Simulation summary

compound & space group & theory & result \\
\hline
Pu₂SOBr₂ & P4̄m2, #115 & r²SCAN & unit-cell volume 144.6 Å³; number of atoms in the cell 6 \\
BiAlO3 & Pcca & SevenNet-l3i5 (machine-learned potential) & unit-cell volume 277.4 Å³; number of formula units Z 4 \\
CaLa8Ir4 & C2/m & r²SCAN & cell volume (26 atoms) 915.2 Å³; volume per atom 35.20 Å³ \\
Ni₃PdSi₄ (nickel palladium silicide) & P2₁/m, #11 & r²SCAN & cell volume 202.4 Å³; number of formula units Z 2 \\
BaHTeI & P6₃mc, #186 & SevenNet-0 (machine-learned potential) & unit cell volume (Z = 2) 313.8 Å³ \\
Y-Sc-Cu-Ga compound YScCu₂Ga₂ & P3̄m1, #164 & GGA-PBEsol & conventional cell volume 104.0 Å³; number of formula units Z 1 \\
Cu₈SiGe₃S₁₂ & P1, #1 & GGA-PBEsol & unit cell volume 444.8 Å³; number of atoms in the cell 24; volume per atom 18.53 Å³ \\
lithium fluoride (LiF) & Fm3̄m, #225 & r²SCAN & unit cell volume (8 atoms) 63.52 Å³ \\
Na₂LiCoH₆ (sodium lithium cobalt hydride) & P3̄m1, #164 & GGA-PBEsol & unit cell volume (10 atoms) 103.6 Å³ \\
SrCuScF₆ (strontium copper scandium fluoride) & P1̄, #2 & r²SCAN & unit cell volume (72 atoms) 972.7 Å³ \\
Mn-Ni-Ga compound MnNiGa₂ & P4/mmm, #123 & r²SCAN & unit cell volume (4 atoms) 51.68 Å³; volume per atom 12.92 Å³ \\
Ta-Co-Ni-Al compound TaCoNiAl & F4̄3m, #216 & GGA-PBEsol & volume of the conventional unit cell (16 atoms) 205.1 Å³; volume per atom 12.82 Å³ \\